With r2SCAN, we obtain for TiAu (#123) a Re(ε) at 633 nm of -1.0 and an imaginary part of the relative permittivity at 633 nm of 14.

With r2SCAN, we obtain for Y₂Pd₃Si₂ (#12) a Re(ε) at 633 nm of 0.60 and an imaginary part of the relative permittivity at 633 nm of 16.

Calculations on LaIn2Sn (P4/mmm) with r2SCAN yield a Re(ε) at 633 nm of -17 and an imaginary part of the relative permittivity at 633 nm of 21.

Calculations on HfZr₅ (#65) with r2SCAN yield a Re(ε) at 633 nm of -5.2 and an imaginary part of the relative permittivity at 633 nm of 17.

With r2SCAN, we obtain for Sc3Zr2S8 (C2/m) a Re(ε) at 633 nm of 9.8 and an imaginary part of the relative permittivity at 633 nm of 1.4.

With r2SCAN, we obtain for Pd₂Pt₃In₂ (#12) a Re(ε) at 633 nm of -6.6 and an imaginary part of the relative permittivity at 633 nm of 17.

With r2SCAN, we obtain for LaMgIn₆ (#123) a Re(ε) at 633 nm of -27 and an imaginary part of the relative permittivity at 633 nm of 19.

With r2SCAN, we obtain for Ni₇GaB₂ (#139) a Re(ε) at 633 nm of -5.7 and an imaginary part of the relative permittivity at 633 nm of 22.

Calculations on Zr₃Ag₂Zn (#123) with r2SCAN yield a Re(ε) at 633 nm of -4.4 and an imaginary part of the relative permittivity at 633 nm of 17.

With r2SCAN, we obtain for La₂Zn₂N₃ (#12) a Re(ε) at 633 nm of 7.5 and an imaginary part of the relative permittivity at 633 nm of 3.0.

Calculations on Y₂RhPd (#26) with r2SCAN yield a Re(ε) at 633 nm of -0.64 and an imaginary part of the relative permittivity at 633 nm of 17.

With r2SCAN, we obtain for Hf₂GaGe (#11) a Re(ε) at 633 nm of 7.5 and an imaginary part of the relative permittivity at 633 nm of 19.

Calculations on TiFeZn₄ (#216) with r2SCAN yield a Re(ε) at 633 nm of -11 and an imaginary part of the relative permittivity at 633 nm of 23.

With r2SCAN, we obtain for Mo₅Sb₄ (#87) a Re(ε) at 633 nm of 11 and an imaginary part of the relative permittivity at 633 nm of 18.

With r2SCAN, we obtain for Pd₂CuAg (#160) a Re(ε) at 633 nm of -7.8 and an imaginary part of the relative permittivity at 633 nm of 17.

With r2SCAN+rVV10, we obtain for KBi₂ (#227) a Re(ε) at 633 nm of -16 and an imaginary part of the relative permittivity at 633 nm of 3.0.

Calculations on ScPd₂Al₄ (#62) with r2SCAN yield a Re(ε) at 633 nm of -2.7 and an imaginary part of the relative permittivity at 633 nm of 17.

Calculations on RhIr₂ (#164) with r2SCAN yield a Re(ε) at 633 nm of -28 and an imaginary part of the relative permittivity at 633 nm of 38.

With r2SCAN, we obtain for BaMgZn₂In₂ (#164) a Re(ε) at 633 nm of -7.2 and an imaginary part of the relative permittivity at 633 nm of 31.

With r2SCAN, we obtain for Rh6Zn5Sb (Immm) a Re(ε) at 633 nm of 1.3 and an imaginary part of the relative permittivity at 633 nm of 19.

Calculations on Ag₅Ga₇ (#12) with r2SCAN yield a Re(ε) at 633 nm of -23 and an imaginary part of the relative permittivity at 633 nm of 24.

With r2SCAN, we obtain for ScTaN₂ (#194) a Re(ε) at 633 nm of 20 and an imaginary part of the relative permittivity at 633 nm of 14.

With r2SCAN, we obtain for La₂NCl (#166) a Re(ε) at 633 nm of -5.2 and an imaginary part of the relative permittivity at 633 nm of 5.2.

Calculations on MnCoGe (#189) with r2SCAN yield a Re(ε) at 633 nm of 10 and an imaginary part of the relative permittivity at 633 nm of 25.

Calculations on YZr2Zn (Immm) with r2SCAN yield a Re(ε) at 633 nm of -0.35 and an imaginary part of the relative permittivity at 633 nm of 22.

Calculations on LaNi3Zn9 (C2/m) with r2SCAN yield a Re(ε) at 633 nm of -3.3 and an imaginary part of the relative permittivity at 633 nm of 19.

Calculations on Ba₃Pt₂Bi₃ (#63) with r2SCAN+rVV10 yield a Re(ε) at 633 nm of 8.4 and an imaginary part of the relative permittivity at 633 nm of 9.4.

With r2SCAN, we obtain for Y2Ni3PdGa4 (P-4m2) a Re(ε) at 633 nm of -5.4 and an imaginary part of the relative permittivity at 633 nm of 14.

With r2SCAN, we obtain for Sc₄NSe₂S (#10) a Re(ε) at 633 nm of 1.0 and an imaginary part of the relative permittivity at 633 nm of 7.1.

Calculations on Nb₄SiB (#124) with r2SCAN yield a Re(ε) at 633 nm of 1.9 and an imaginary part of the relative permittivity at 633 nm of 29.

With r2SCAN, we obtain for CrFeNi2 (I-4m2) a Re(ε) at 633 nm of -2.6 and an imaginary part of the relative permittivity at 633 nm of 37.

With r2SCAN, we obtain for Mn₂TaAl (#225) a Re(ε) at 633 nm of 2.7 and an imaginary part of the relative permittivity at 633 nm of 17.